Simulation summary

Sr2Pt [Fm-3m], wavelength: 633, thickness: 10 by PBEsol -> smallest principal value of ħω_p 1.58 eV, width of the transparency window above the lowest plasmon 0.00 eV, reflectivity at 633 nm 67 %, plasmonic quality factor −ε_1/ε_2 at 633 nm 0.83, CIE 1976 lightness (L*) 84, CIELAB red–green component -13
2H-CuAlO2 [P63/mmc] by PBEsol -> min. optical phonon freq. at Γ (imag. as negative) 72.42 cm⁻¹, directionally averaged lattice thermal conductivity κ_L at 300 K 59.86 W m-1 K-1, κ_lat ⊥ c at 300 K 53.14 W m-1 K-1, c-axis phonon thermal conductivity κ_ph at T = 300 K 73.30 W m-1 K-1, isotopically pure lattice thermal conductivity κ_pure at 300 K, averaged over x, y and z 60.69 W m-1 K-1 [experiment: CuAlO2 (delafossite, R-3m): thermal conductivity = 3.5 W/(m K) (298 K, bulk material), thermal conductivity = 3.5 W/(m K) (298 K)]
TaS2, sheet, +1.6% biaxial strain in its plane by PBEsol -> work function 6.01 eV
AgCuSi [P6_3/mmc] by PET-MAD-S 1.6 (machine-learned potential) -> C44 2.49 GPa, VRH Poisson's ratio 0.445
CuRh3 [Pm-3m] by WC -> computed band gap E_g 0.00 eV
BaGaSnH [P3m1] by r2SCAN with spin-orbit coupling -> E_inv (r2SCAN, negative for inverted bands) 0.49 eV
Ti3SiRu4 [Im-3m] by PET-OMAD-S (machine-learned potential) -> mean atomic volume 13.6 Å^3/atom
NaSbSe2 [R-3m] by PBEsol -> isotropic shear modulus μ (Hill approximation) 23.03 GPa, E_Hill 57.80 GPa, C11 81.46 GPa, C12 23.41 GPa, C13 24.38 GPa
titanite-type CaSi2O5 by evGW0 from r2SCAN -> smallest direct gap from eigenvalue self-consistent GW0 8.96 eV
La2MnVO6 [P21/c] by r2SCAN+U (remark: the magnetic order is undecided) -> net magnetic moment μ 0.60 μB/atom
BaSrNbMoO6 [P4/nmm] by r2SCAN -> net magnetic moment μ 0.00 μB/atom
CuGaSnS4 [I-4], temperature: 300 by r2SCAN -> lattice contribution to the thermal conductivity at 300 K, maximized over direction (Boltzmann equation, r2SCAN functional) 11.07 W m-1 K-1, isotropic average of the lattice thermal conductivity tensor at 300 K without isotopic disorder (phonon Boltzmann equation, r2SCAN meta-GGA) 9.15 W m-1 K-1, four-phonon contribution to the total scattering rate of heat-carrying phonons at 300 K (BTE, r2SCAN) 14 %, cutoff MFP giving half of the total lattice thermal conductivity at 300 K by the BTE with the r2SCAN meta-GGA 131.9 nm